Calculated properties

* Y3Si5 on Si(001), with segregated Pt: r2SCAN with HSE06 band edges (remark: this method failed its lab check) Ec − EF at the interface 0.41 eV, EF − Ev at the interface 0.71 eV
* Cu(111)/Ca-terminated orthorhombic perovskite-type CaTiO₃(010): r2SCAN+rVV10 with HSE06 band edges Ec − EF at the interface 1.19 eV
* amorphous Si0.6Al0.4O1.8 on GaN: r2SCAN with hybrid band edges (remark: a learned potential made the glass; this method failed a lab check: barrier for electrons) electron tunneling barrier 4.017 eV
* Pm-3m PrMg(111) on Fm-3m ZrO2(111): r2SCAN+rVV10 with HSE06 band edges (remark: this method failed a lab check: a barrier's change between two metals on one substrate; 4f levels left out) Ec − EF at the interface 0.58 eV, EF − Ev at the interface 4.41 eV
* LaPb₃(100)/rhombohedral Al₂O₃(011̄2): r2SCAN+rVV10 with HSE06 band edges (remark: this method failed a lab check: a barrier's change between two metals on one substrate) Ec − EF at the interface 3.13 eV, EF − Ev at the interface 5.07 eV
* InP(001) covered by In: r2SCAN with HSE06 band edges (remark: this method failed a lab check: a barrier's change between two contacts on one III–V crystal; this method failed a lab check: a barrier's change between two nitrides or other such compounds on Si or Ge) Ec − EF at the interface 0.414 eV, EF − Ev at the interface 0.922 eV [measured: In on InP: Schottky barrier for electrons = 0.35 eV (single crystal, (110) face, n-type, clean UHV-cleaved surface, I-V)]
* Si(001) covered by BaSi: r2SCAN with HSE06 band edges Ec − EF at the interface 0.43 eV, EF − Ev at the interface 0.69 eV
* Si(001) covered by TaN: r2SCAN with HSE06 band edges (remark: this method failed its lab check) Ec − EF at the interface 0.64 eV, EF − Ev at the interface 0.48 eV